Calculated properties

| Crystal | Symmetry | Method | Maximum zone-center phonon frequency without the nonanalytic correction [cm⁻¹] |
|---|---|---|---|
| KSr5Ti4V2N12 | P4mm | DFT-PBEsol | 975 |